Computed values

Pt1 Ru1 Sc1 Y1 (space group F-43m) was studied in DFT-r2SCAN, where its unit-cell volume (16 atoms) equals 296.6 Å³.
Within DFT-PBEsol, Ge1 Zr2 (space group I4/mcm) is found to have a volume of the conventional unit cell (12 atoms) of 232.8 Å³ and a volume per atom of 19.40 Å³.
Within DFT-r2SCAN, La3 S4 Y1 (space group Cmmm) is found to have a volume of the unit cell of 390.5 Å³ and a number of atoms in the cell of 16.
Within PET-OMAD-S (machine-learned potential), As1 Ga6 P3 Sb2 (space group C2) is found to have a cell volume V (24 atoms) of 554.0 Å³ and a volume per atom of 23.09 Å³.
In3Ga2N3As2 (space group Imm2) was studied in DFT-PBEsol, where its conventional cell volume (20 atoms) equals 355.9 Å³ and its volume per atom equals 17.80 Å³.
Within DFT-r2SCAN, Os1 Pt1 W6 (space group Pm-3) is found to have a conventional cell volume (8 atoms) of 125.1 Å³.
YGdAl4 (space group F-43m) was studied in SOGGA, where its cell volume V equals 475.6 Å³ and its number of formula units Z equals 4.
Within MACE-MPA-0 (machine-learned potential), Mo2 Ru1 Si6 (space group P-3m1) is found to have a cell volume of 133.8 Å³ and a number of formula units Z of 1.
Al2 Ba1 Te4 (space group I422) was studied in r2SCAN+rVV10, where its unit cell volume equals 491.3 Å³ and its number of formula units Z equals 2.
Hf1 N3 Nb1 Zr1 (space group P2_1/m) was studied in DFT-PBE, where its volume of the unit cell equals 138.7 Å³ and its number of atoms in the cell equals 12.
Zn2SnGeO6 (space group R3) was studied in rigid-ion Morse (force field), where its unit cell volume (hexagonal axes) equals 306.4 Å³ and its number of atoms in the cell equals 30.
Ir2 K1 O4 (space group R-3m) was studied in DFT-r2SCAN, where its volume of the unit cell (hexagonal axes) equals 628.7 Å³ and its number of formula units Z equals 6.
Ag3 K5 O4 (space group Fmm2) was studied in DFT-r2SCAN, where its cell volume V equals 1118 Å³, its number of formula units Z equals 4 and its volume per atom equals 23.30 Å³.
Br1 I2 V1 (space group Cmcm) was studied in r2SCAN+rVV10, where its conventional cell volume equals 524.8 Å³, its number of formula units Z equals 4 and its volume per atom equals 32.80 Å³.
Al1 Mg2 Mn3 S8 (space group R-3m) was studied in DFT-PBEsol, where its unit cell volume (hexagonal axes) equals 734.3 Å³ and its number of atoms in the cell equals 42.
Within DFT-r2SCAN, Hg4 Se1 Te4 Zn1 (space group R3m) is found to have a volume of the unit cell (hexagonal axes) of 988.5 Å³, a number of formula units Z of 3 and a volume per atom of 32.95 Å³.